Computed values

Ta7In in Cmmm was studied in r2SCAN, where its indium electric field gradient (Vzz) equals -4.76 ×10²¹ V/m², its EFG asymmetry parameter η at the In site equals 0.84, its abs(CQ) for In equals 88.9 MHz and its highest zero-field quadrupole resonance frequency of the In nuclei equals 13.9 MHz. Within r2SCAN+rVV10, Ca3Tl3Se2SCl3 in Cm is found to have a crystal density of 4.972 g cm⁻³, an average nearest-neighbor distance ⟨dNN⟩ of 2.857 Å, an a-axis length of 7.126 Å, a cell length b of 12.34 Å, a c of 8.177 Å and a β angle of the conventional unit cell of 106.9 degrees. Rh14CuZn in P4/mmm was studied in r2SCAN, where its Rh 4d PDOS at EF (states/eV/Rh atom) equals 1.43, its Cu 3d PDOS at EF (states/eV/Cu atom) equals 0.85 and its Zn 3d PDOS at EF (states/eV/Zn atom) equals 0.033. Within OFR2, W2Au in Cmme is found to have an enthalpy of formation of 0.2 eV atom⁻¹. rock-salt CaO in Fm-3m was studied in r2SCAN+U, scaled to measurement, where its Mn²⁺ emission energy (r2SCAN+U) equals 2.05 eV. The (001) surface of CaLa2MoO6 in P2_1/c (O-terminated, with 2 La beneath and, on the other side, terminated by 2 O, with CaMo beneath) was studied in r2SCAN+U, where its mean specific surface energy equals 1.11 J m⁻² and its directionally averaged mean tensile surface stress f equals 0.2 N/m. Within r2SCAN, Ti3Cu3C in Fd-3m (remark: metallic, and in good metals electrons carry most of the heat) is found to have a B/G of 2.07, a longitudinal sound velocity of 6.62 km/s, a transverse sound velocity of 3.59 km/s, an average speed of sound of 4.00 km/s, a characteristic Debye temperature Θ of 511 K and a κph,min of 1.4 W/m·K. The (100) surface of CaMn2Bi2 in P2_1/m (Ca-terminated, with 2 Bi beneath, from the bulk band edges) was studied in r2SCAN, where its conduction band minimum below the vacuum level equals 1.8 eV.